Calculated properties

Compound  Symmetry  Theory  Result
4H-GaN  -  G₀W₀@r²SCAN (with r²SCAN's spin-orbit coupling added)  calculated spin-orbit-corrected G0W0 minimum direct gap 3.38 eV; calculated G₀W₀+SOC gap difference E_g(direct) − E_g(fundamental) 0.00 eV
MnTi(PO4)2  P21/m  r²SCAN+U  calculated band gap E_g 1.91 eV